Simulation summary

Calculations on CuHg2AlSe4 (Pmn21) with PET-OMat-S (machine-learned potential) yield a conventional cell volume of 418.6 Å³ and a number of formula units Z of 2.
Calculations on ZnY2Mg (Fm-3m) with HSE06 yield a conventional cell volume of 403.7 Å³ and a number of formula units Z of 4.